| Formula | Space group | Case | lab value | Theory | Remark | Result |
|---|---|---|---|---|---|---|
| InSnBi2 | P4/mmm | - | - | r2SCAN+rVV10 | - | E_above_hull 161 meV per atom; atomisation energy per atom 2.66 eV atom⁻¹; density of states at the Fermi level 0.54 per eV per atom; bare electronic specific heat coefficient γ 5.12 mJ/(mol K²); D_calc 9.46 g cm⁻³; formation energy per atom including spin-orbit coupling 0.136 eV atom⁻¹ |
| Hf2Fe5B4 | Fmmm | - | - | DFT (r2SCAN) | - | E_above_hull 254 meV per atom; atomisation energy per atom 5.86 eV atom⁻¹; density of states at the Fermi level 0.48 per eV per atom; bare electronic specific heat coefficient γ 12.5 mJ/(mol K²); D_calc 9.61 g cm⁻³; formation energy per atom including spin-orbit coupling -0.330 eV atom⁻¹ |
| Zn3Pd2Zr2 | #12 | - | - | DFT (r2SCAN) | - | E_above_hull 19 meV per atom; atomisation energy per atom 3.97 eV atom⁻¹; density of states at the Fermi level 0.54 per eV per atom; bare electronic specific heat coefficient γ 8.96 mJ/(mol K²); D_calc 8.37 g cm⁻³ |
| NiBi(s) | - | - | - | DFT (r2SCAN) | - | reaction volume change ΔV/V0 (elements → compound) -18.8 %; formation enthalpy ΔHf 4.54 kJ/mol; energy relative to the lowest-energy decomposition products 4.6 kJ/mol; modulus of elasticity in tension 111 GPa; K 102 GPa; shear modulus G 42 GPa |
| Rb4UNp3S8 | R-3m | - | - | r2SCAN+rVV10 | - | E_above_hull 0.0 meV per atom; atomisation energy per atom 4.93 eV atom⁻¹; density of states at the Fermi level 0.05 per eV per atom; bare electronic specific heat coefficient γ 1.9 mJ/(mol K²); D_calc 5.63 g cm⁻³; formation energy per atom including spin-orbit coupling -1.818 eV atom⁻¹ |
| amorphous Hf30Nb27Ti23La20 oxide | - | - | - | r2SCAN+rVV10 | a learned potential made the glass | vibrational entropy at 300 K 2.43 k_B per atom; energy of zero-point motion 68.2 meV per atom |
| A15 PtTi3 | - | - | - | DFT (r2SCAN) | - | CV,m at 50 K 23.2 J/(mol K); CV,m at 100 K 59.2 J/(mol K); CV,m at 200 K 85.6 J/(mol K); CV,m at 298 K 93.2 J/(mol K); CV,m at 600 K 98.0 J/(mol K); CV,m at 1000 K 99.2 J/(mol K) |
| PbRhSr | #12 | - | - | DFT (r2SCAN) | - | E_above_hull 0.0 meV per atom; atomisation energy per atom 3.88 eV atom⁻¹; density of states at the Fermi level 0.45 per eV per atom; bare electronic specific heat coefficient γ 3.21 mJ/(mol K²); D_calc 8.17 g cm⁻³; formation energy per atom including spin-orbit coupling -0.534 eV atom⁻¹ |
| Yb5Pt2 | C2/c | - | - | DFT (r2SCAN) | - | E_above_hull 0.0 meV per atom; atomisation energy per atom 3.96 eV atom⁻¹; density of states at the Fermi level 0.87 per eV per atom; bare electronic specific heat coefficient γ 14.28 mJ/(mol K²); D_calc 11.15 g cm⁻³; formation energy per atom including spin-orbit coupling -0.891 eV atom⁻¹ |
| Bi3Se4 | R-3m | - | - | r2SCAN+rVV10 | - | bulk modulus without zero-point or thermal effects 34 GPa; isobaric heat capacity at 300 K 177.1 J/(mol K); mass-specific heat capacity at 300 K 0.188 J/g·K; electronic heat capacity 2.1 J/(mol K) |
| AlZnCu | #62 | - | - | DFT (r2SCAN) | - | E_above_hull 87 meV per atom; atomisation energy per atom 3.07 eV atom⁻¹; density of states at the Fermi level 0.28 per eV per atom; bare electronic specific heat coefficient γ 1.98 mJ/(mol K²); D_calc 5.78 g cm⁻³ |
| Zn4Pt4Sr3 | #71 | - | - | DFT (r2SCAN) | - | E_above_hull 12 meV per atom; atomisation energy per atom 3.85 eV atom⁻¹; density of states at the Fermi level 0.37 per eV per atom; bare electronic specific heat coefficient γ 9.6 mJ/(mol K²); D_calc 9.03 g cm⁻³; formation energy per atom including spin-orbit coupling -0.723 eV atom⁻¹ |
| Ca2SrAs2 | #164 | - | - | DFT (r2SCAN) | - | wavenumber of the lowest-lying optical phonon at the Brillouin zone centre (negative if imaginary) 98.08 cm-1; direction-averaged CLTE at 300 K 13.14 10⁻⁶/K; Grüneisen parameter at 300 K 1.193; Cp at 300 K 121.00 J/(mol K); 298.15 K entropy 185.80 J/(mol K) |
| Co2Nb | #194 | uniaxially strained by -1% along [0001] | unstrained Co2Nb (MgCu2 type, Fd-3m): Sommerfeld coefficient = 18.9 mJ/(mol K²) | PBEsol+DMFT | - | Sommerfeld parameter γ 16.380 mJ/(mol K²) |
| NiPdGa | Cm | - | - | DFT (r2SCAN) | - | E_above_hull 63 meV per atom; atomisation energy per atom 4.29 eV atom⁻¹; density of states at the Fermi level 0.38 per eV per atom; bare electronic specific heat coefficient γ 2.67 mJ/(mol K²); D_calc 9.92 g cm⁻³ |
| PdMg8Si2 | #12 | - | - | DFT (r2SCAN) | - | E_above_hull 93 meV per atom; atomisation energy per atom 2.64 eV atom⁻¹; density of states at the Fermi level 0.21 per eV per atom; bare electronic specific heat coefficient γ 5.5 mJ/(mol K²); D_calc 2.77 g cm⁻³ |
| Ni7Ge | #187 | +3.6% equibiaxial strain in (0001) | - | PBEsol+DMFT | - | Sommerfeld parameter γ 112.72 mJ/(mol K²) |
| Al4SrO7 | #15 | - | - | DFT (r2SCAN) | - | entropy of lattice vibrations at 50 K 10 J/(mol K); entropy of lattice vibrations at 100 K 41 J/(mol K); entropy of lattice vibrations at 200 K 116 J/(mol K); entropy of lattice vibrations at 298 K 187 J/(mol K); entropy of lattice vibrations at 600 K 352 J/(mol K); entropy of lattice vibrations at 1000 K 493 J/(mol K) |
| GaCr6MgLiC3 | #10 | - | - | PBEsol+DMFT at 600 K with a fixed double counting | - | smaller of the magnetic-ion shares of the valence and conduction band edge states in DMFT, taken as 0 when no gap exists or a wide band sets it 0.00 %; electronic heat capacity coefficient by DMFT 28 mJ/(mol K²) |
| SrCoGe2 | R-3m | (11-20) surface, 6.0 Å film | - | PBEsol+DMFT | - | Sommerfeld parameter γ 15.524 mJ/(mol K²) |
| V7Cr | I4/mmm | - | - | DFT (r2SCAN) | - | E_above_hull 17 meV per atom; atomisation energy per atom 4.51 eV atom⁻¹; density of states at the Fermi level 1.50 per eV per atom; bare electronic specific heat coefficient γ 28.16 mJ/(mol K²); D_calc 6.52 g cm⁻³ |
| Ga2SeS2 | #109 | - | - | r2SCAN+rVV10 | - | CV,m at 50 K 34.5 J/(mol K); CV,m at 100 K 65.5 J/(mol K); CV,m at 200 K 100.5 J/(mol K); CV,m at 298 K 112.5 J/(mol K); CV,m at 600 K 121.5 J/(mol K); CV,m at 1000 K 123.5 J/(mol K) |
| NiCuCo8Ir2 | #5 | - | - | PBEsol+DMFT | - | Sommerfeld parameter γ 135.6 mJ/(mol K²) |
| GaMoO3 | C2/c | - | - | r2SCAN+U | - | CV,m at 50 K 13.0 J/(mol K); CV,m at 100 K 37.5 J/(mol K); CV,m at 200 K 73.5 J/(mol K); CV,m at 298 K 93.5 J/(mol K); CV,m at 600 K 114.5 J/(mol K); CV,m at 1000 K 121.0 J/(mol K) |